DFT results

When rhombohedral Gd2O3 (gadolinium oxide) (R-3c) is calculated with r²SCAN, the unit-cell volume (hexagonal axes) is 459.1 Å³ and the number of formula units Z is 6.
When rhombohedral In5NP2As2 (R3m) is calculated with GFN1-xTB (tight binding), the cell volume (hexagonal axes, 30 atoms) is 750.4 Å³.
When orthorhombic SrAl2ZrO6 (Imm2) is calculated with GGA-PBEsol, the conventional cell volume (Z = 2) is 205.7 Å³ and the volume per atom is 10.28 Å³.
We ran optB88-vdW on triclinic Na2Be4(B2O5)(BO3)2 (P1) and found that its unit cell volume is 1625 Å³ and its number of formula units Z is 8.
When rhombohedral CaCuZnAl (R3m) is calculated with r²SCAN, the unit cell volume (hexagonal axes) is 240.6 Å³ and the number of atoms in the cell is 12.
We ran r²SCAN on monoclinic CsLiMgO2 (C2/m) and found that its volume of the conventional unit cell (Z = 4) is 306.3 Å³ and its volume per atom is 15.31 Å³.
We ran SCAN on rock salt tantalum carbide and found that its unit cell volume is 87.91 Å³ and its number of formula units Z is 4.
When monoclinic HfTi7Si8O28 (C2) is calculated with r2SCAN+U, the unit-cell volume is 990.9 Å³ and the number of formula units Z is 2.